Calculated properties

When a (11-20) slab of Co2AgAl (P3m1) (8.1 Å thick) is calculated with PBEsol, the net magnetic moment μ is 0.74 μ_B/atom.

We ran PBEsol on a (100) slab of Mg2Ir2Si (P4/mbm) (6.1 Å thick) and found that its D(E) averaged from about 0.2 eV below to about 0.2 eV above E_F is 0.574 states/eV per atom.